Simulation summary

- Zr4Mg5 (I4/mmm): DFT-r2SCAN elastic constant (C11) 113 GPa, elastic constant (C12) 14.5 GPa, elastic constant (C13) 53.5 GPa, elastic constant (C33) 80.9 GPa, elastic constant (C44) 59.9 GPa, elastic constant (C66) 25.9 GPa
- Cs2CuAuCl6 (I4/mmm): r2SCAN+rVV10 calculated least direct gap 0.42 eV, calculated band gap with spin-orbit coupling 0.38 eV